Simulation summary

HfAuZn4 in P6/mmm, (11-20) surface, 6.4 Å film
functional: HSE
computed energy gap: 0.0 eV

AlMnRuTa in P4mm
functional: r²SCAN
worst-axis resistivity scaling figure of merit ρ0 × λ: 71.0 ×10⁻¹⁶ Ω m²

Al5Ca in P6/mmm
functional: r2SCAN+rVV10
magnetization M: 0.0 Bohr magnetons per atom

CuPb15S48 in Cm
functional: r2SCAN+rVV10
remark: the magnetic order is undecided
magnetization M: 0.0 Bohr magnetons per atom

BaBi2O4 in C2/m, (100) in-plane biaxial strain of +2.4%, no out-of-plane cell relaxation
functional: PET-OMAD-S+D3(BJ) (machine-learned potential)
frequency of the lowest Γ-point optical mode (negative values denote imaginary frequencies): 41.36 cm-1

layered perovskite IrO4Sr2
functional: r²SCAN
mean Bader effective charge QB of Sr: 1.60 e
mean Bader effective charge QB of Ir: 1.72 e
mean Bader effective charge QB of O: -1.23 e

C14H10N2O in P21
functional: r2SCAN+rVV10
formation energy relative to the convex hull: 236 meV per atom
crystal binding energy relative to isolated atoms: 5.34 eV/atom
crystal density: 1.37 g/cc

CdHgMg2Te4 in I-4
functional: PET-OMat-S (machine-learned potential)
cell volume per atom: 36 Å³ per atom